{"compound": "orthorhombic Zr(SeO₃)F₂", "space_group": "Pnma", "method": "r2SCAN", "energy of formation [eV/atom]": -2.6}
{"compound": "orthorhombic Li₄ZnO₃", "space_group": "Imm2", "method": "r2SCAN", "energy of formation [eV/atom]": -1.9}
{"compound": "orthorhombic LuNiCd₅", "space_group": "Cmcm", "method": "r2SCAN", "energy of formation [eV/atom]": -0.2}
{"compound": "orthorhombic MgFeSiO₄", "space_group": "Imm2", "method": "PBEsol", "energy of formation [eV/atom]": -2.3}
{"compound": "Rb2As3", "space_group": "Fmmm", "method": "r2SCAN", "energy of formation [eV/atom]": -0.5}
{"compound": "orthorhombic CsP₂ON₃", "space_group": "Imma", "method": "r2SCAN+rVV10", "energy of formation [eV/atom]": -1.1}
{"compound": "tetragonal SrAl₂ThO₆", "space_group": "P4/mmm", "method": "r2SCAN", "energy of formation [eV/atom]": -3.5}
{"compound": "claudetite (As2O3)", "space_group": "P21/c", "method": "HSE06+D3", "energy of formation [eV/atom]": -1.2, "expt.": "formation enthalpy -1309.6 kJ/mol for As4O6, or -1.3573 eV/atom (monoclinic, 298 K)"}
{"compound": "hexagonal Sc₂(SeO₃)₃", "space_group": "P6₃/m", "method": "HSE06", "energy of formation [eV/atom]": -1.9, "expt.": "Sc2(SeO3)3 (amorphous): formation enthalpy -660.91 kcal/mol (298 K, solution calorimetry)"}
{"compound": "orthorhombic WO₂I₂", "space_group": "Pnma", "method": "r2SCAN+rVV10", "energy of formation [eV/atom]": -1.4}
{"compound": "tetragonal La₂TiH₂O₄", "space_group": "I4/mmm", "method": "r2SCAN", "energy of formation [eV/atom]": -2.7}
{"compound": "tetragonal BAsS₄", "space_group": "I4̄", "method": "PBEsol", "energy of formation [eV/atom]": -0.2}
{"compound": "orthorhombic CsHgScTe₃", "space_group": "Cmcm", "method": "HSEsol", "energy of formation [eV/atom]": -1.1}
{"compound": "high-temperature Ru₂Ge₃", "method": "r2SCAN", "energy of formation [eV/atom]": -0.3}
{"compound": "CsAgF3", "space_group": "Pm-3m", "method": "r2SCAN", "energy of formation [eV/atom]": -2.1}
{"compound": "tetragonal HgGeTe₅", "space_group": "I4̄", "method": "r2SCAN+rVV10", "energy of formation [eV/atom]": 0.0}
{"compound": "rhombohedral Li₃W₂N₄", "space_group": "R3̄m", "method": "r2SCAN", "energy of formation [eV/atom]": -0.8}
{"compound": "tetragonal AgCuAl", "space_group": "I4mm", "method": "MACE-MPA-0 (machine-learned potential)", "energy of formation [eV/atom]": -0.1}
{"compound": "CdTe", "space_group": "Pm-3n", "method": "PBE", "energy of formation [eV/atom]": -0.4, "expt.": "CdTe (F-43m): formation enthalpy -102.6 kJ/mol, or -0.5317 eV/atom (298 K)"}
{"compound": "Mg2Zn3Ge4As9", "space_group": "C2", "method": "r2SCAN", "energy of formation [eV/atom]": -0.3}
{"compound": "rhombohedral Be₉B₂C₄", "space_group": "R3m", "method": "r2SCAN+rVV10", "energy of formation [eV/atom]": -0.2}
{"compound": "tetragonal ordered BeTe₀.₂₅Se₀.₇₅", "space_group": "I4̄2m", "method": "HSEsol", "energy of formation [eV/atom]": -0.8}
{"compound": "RbAgTiF7", "space_group": "P21", "method": "r2SCAN+U", "energy of formation [eV/atom]": -2.9}
{"compound": "cubic MgInF₃", "space_group": "Pm3̄m", "method": "r2SCAN+rVV10", "energy of formation [eV/atom]": -3.0}